Simulation summary

- rhombohedral CaMg₂Pd₂Ge₂ (R-3m): r²SCAN states at the Fermi level per eV per atom of its element (Ca 3d) 0.43, states at the Fermi level per eV per atom of its element (Pd 4d) 0.69, states at the Fermi level per eV per atom of its element (Ge 4s) 0.033, states at the Fermi level per eV per atom of its element (Ge 4p) 1.50
- CuIn5Se4S4 (P-42m): r2SCAN with spin–orbit coupling (remark: The undoped crystal's own electrons and holes change the coefficient by 10 μV/K or more up to 10¹⁹ per cm³ at 600 K and up to 10²⁰ at 900 K, and the second set's often at heavier doping and lower temperature too. Those values, of which some even have their sign reversed, hang on the gap, and on giving electrons and holes the same relaxation time. r2SCAN usually makes a gap too narrow. HSE06 gives these bands a gap of 1.34 eV; The holes are so heavy that they may hop rather than move in bands, which the calculation assumes) undoped Seebeck coefficient (600 K) -444 μV/K, undoped Seebeck coefficient (900 K) -294 μV/K
- Ru₃Ni/a-ZrO₂ gate stack: r2SCAN with HSE06 band edges (remark: a learned potential made the glass; doubtful) hole barrier 3.441 eV
- MnF2 (P42/nmc): r2SCAN+U energy above hull 25 meV/atom, density 4.39 g/cm³; vs experiment: MnF2 (P42/mnm): density 3.891 g/cm³ (298 K)
- orthorhombic InTa₂Te₄ (Imm2): r2SCAN+rVV10 nearest neighbours (Ta–Te) 2.78 Å, nearest neighbours (In–Te) 3.28 Å
- rhombohedral PbTiO₃ (R-3): HSE06 theoretical band gap 3.16 eV
- trigonal Hg₄S₃Se (P3m1): TPSS theoretical band gap 0.00 eV
- orthorhombic Ra(HF₂)₂ (Fddd): r²SCAN theoretical least direct gap 7.61 eV, theoretical band gap with spin-orbit coupling 7.45 eV
- rhombohedral Sr₄IrO₆ (R-3c), Sn on the Ir site (Sn_Ir), substitution level 1/4: r²SCAN lattice constant a 9.792 Å, lattice constant c 11.89 Å, mean distance from the doped site to its 6 nearest neighbours 2.098 Å, change in volume per atom 1.199 %
- orthorhombic Ba₂CuO₃ (Immm), Ti on the Ba site (Ti_Ba), substitution level 1/10: PBEsol (remark: doubtful: two programs disagree under PBEsol) substitution energy -0.47 eV
- monoclinic AgSnO(PO₄) (C2/c), missing O atom (v_O), 8f site at (0.18, 0.42, 0.9): HSE06 (remark: further charges may be stable) transition level above valence band (+2/0) 1.99 eV, transition level below conduction band (+2/0) 1.20 eV, transition level above valence band (0/-2) 3.14 eV, transition level below conduction band (0/-2) 0.05 eV
- trigonal ZrNiAuAl (10-10) surface (P-3m1), 11.0 Å slab: HSE06 (remark: doubtful: it includes the strain energy of another functional's geometry) surface energy 2.15 J/m2
- tetragonal Pt₂Si (I4/mmm): PBEsol with spin–orbit coupling superconducting temperature at other mu star (0.10) 0.00 K, superconducting temperature at other mu star (0.16) 0.00 K
- monoclinic GeClBr (C2/m): r2SCAN+rVV10 volume 28.7 Å³/atom
- AgBiF4 (P4/mmm): r²SCAN highest mode slope 4.2 cm-1/GPa, highest mode Gruneisen parameter 0.89, least Gruneisen parameter of modes from 50 cm-1 0.89, bulk modulus 79 GPa
- YZrPb (P4/nmm): r²SCAN net moment 0.00 μB/atom
- orthorhombic ZnAlCrO₄ (Imma), at 300 kelvin: r2SCAN+U lattice thermal conductivity 34 W/(m K), isotopically pure lattice thermal conductivity 35 W/(m K), lattice thermal conductivity in 100 nm grains 15 W/(m K), lattice thermal diffusivity 11 mm²/s, isochoric heat capacity 2.94 MJ/(m³ K), heat capacity weighted anharmonic linewidth percent of frequency 0.71
- orthorhombic BaPt₂Ga₄ (Immm): r²SCAN (remark: metallic, and in good metals electrons carry most of the heat) electronic thermal conductivity by Wiedemann Franz at 300 K 42 W/(m K), bulk over shear modulus 1.93, longitudinal sound speed 3.94 km/s, transverse sound speed 2.18 km/s, mean sound speed 2.43 km/s, Debye temperature 270 K, minimum lattice thermal conductivity 0.64 W/(m K)
- monoclinic C₁₆H₉N₃O₂S₂ (P2₁): r2SCAN+rVV10 electron density of states mass 5.0 m_e, effective density of conduction states at 300 K 2.8e+20 per cm³, distance to the next conduction band 0.10 eV, hole mass 3.6 m_e, hole density of states mass 2.9 m_e, effective density of valence states at 300 K 1.3e+20 per cm³
- Zn2Pt3O8 (C2/m): r²SCAN mean Bader charge (Zn) 1.38 e, mean Bader charge (Pt) 1.61 e, mean Bader charge (O) -0.95 e
- V5Ru3 (Cmmm): r²SCAN mean Bader basin volume (V) 10.2 Å³, mean Bader basin volume (Ru) 18.3 Å³
- film of orthorhombic WTe₂(001) on orthorhombic InBr(110): r2SCAN+rVV10 with HSE06 band edges (remark: this method failed a lab check: a barrier's change between two metals on one substrate) electron barrier 1.21 eV, hole barrier 0.0958 eV
- monoclinic CaPN (P2₁/m): PBEsol energy of formation -0.96 eV/atom
- monoclinic Rb₂ThSnS₄ (P2/m): PBEsol volume 28.8 Å³/atom
- CaSnGe (Cmcm): r²SCAN plasma frequency 5.29 eV, rms Fermi velocity 8.24 ×10⁵ m/s, resistivity times mean free path 15.4 ×10⁻¹⁶ Ω m², lowest plasma frequency 3.90 eV, highest plasma frequency 6.46 eV, resistivity times mean free path along best axis 10.7 ×10⁻¹⁶ Ω m²
- tetragonal LaNi₂BiAs (100) surface (P4/nmm), 4.4 Å slab: HSE06 (remark: doubtful: the cells may differ in a second way, such as a distortion that only some of them made, so their differences needn't come from the stated change) work function 4.13 eV
- tetragonal Ag₄I₂BrCl (I-42m): r2SCAN+rVV10 energy above hull 51 meV/atom, cohesive energy 2.66 eV/atom, density 5.92 g/cm³, formation energy with spin-orbit coupling -0.351 eV/atom
- HgZn3Te4 (Pmn21): r2SCAN+rVV10 electrons per atom (filled shells, Hg 5d) 10, band centre from the valence band top (filled shells, Hg 5d) -6.95 eV, electrons per atom (filled shells, Zn 3d) 10, band centre from the valence band top (filled shells, Zn 3d) -7.05 eV, electrons per atom (filled shells, Te 5s) 1.9, band centre from the valence band top (filled shells, Te 5s) -11.30 eV
- orthorhombic Sr₂AgAs (Amm2): r2SCAN+rVV10 permittivity at 633 nm (ε1) 12, permittivity at 633 nm (ε2) 16
- monoclinic LiNb₃O₈ (P2₁/c): r²SCAN isochoric specific heat at 298 K 0.542 J/(g K)
- tetragonal Zn₂TiO₄ (P4₃22): HSE06 net moment 0.00 μB/atom
- tetragonal SrPdGaGe₂ (I-4m2): r²SCAN interband ε2 (3 eV) 13, interband ε2 (5 eV) 7.9